1. HfSe2 (space group R-3m): r2SCAN+rVV10 shortest Hf–Se distance 2.67 Å
2. Cu2BeCl4 (space group I-42m): GGA-PBEsol computed bandgap 2.18 eV
3. Mo2Sc5C7 (space group Cmmm): r²SCAN average Bader charge of Sc 1.67 e, average Bader charge of Mo 0.85 e, average Bader charge of C -1.44 e
4. Mg3PN (space group Pm-3m): r²SCAN mass density 2.74 g/cc, ΔE vs. competing phases 14 meV atom⁻¹, cohesive energy E_c 3.54 eV per atom
5. Pt9Pd2Ir (space group P4/mmm): r²SCAN D(E_F) with spin-orbit interaction 1.60 per eV per atom
6. CrNaGeSe3 (space group P2_1/m): HSE computed direct gap E_g^dir 1.40 eV
7. Al2ZnGeN4 (space group I-42m): r²SCAN m_e* (DOS) 0.28 m_0, N_c at 300 K 3.7e+18 per cm³, energy separation between the two lowest conduction bands 0.72 eV, hole effective mass m_h* 1.2 m_0, m_dh* 3.4 m_0, effective density of states for holes at T = 300 K 1.6e+20 per cm³
8. Co2ZrHfSb2 (space group Pm): r2SCAN shifted to the HSE06 gap n_∞ 3.99, electronic dielectric constant 15.9, refractive index at a wavelength of 589 nm 5.24, zero-frequency electronic birefringence Δn(0) 0.000, birefringence Δn at 589 nm 0.002, direct-transition absorption onset at α = 1 × 10⁴ cm⁻¹ 2.23 eV
9. VInSbF6 (space group P3): r2SCAN+U+rVV10 and HSE06 static dielectric constant 16.2
10. La5Ru19P12 (space group P-62m): r²SCAN elastic stiffness C11 316 GPa, elastic stiffness C12 172 GPa, elastic stiffness C13 147 GPa, elastic stiffness C33 300 GPa, elastic stiffness C44 120 GPa
11. C4H4N2O3 (space group P21/c): r2SCAN+rVV10 shifted to the HSE06 gap refractive index n_b at 589 nm 1.53, refractive index (589 nm, 3° from c) 1.69, refractive index at 589 nm nearly normal to the bc plane 1.76
12. Zn2IrMo (space group P4mm): r²SCAN small-sphere absorption in water over the 400–700 nm range 7.2 μm²/μm³, small-sphere absorption in water over the 700–1350 nm range 3.6 μm²/μm³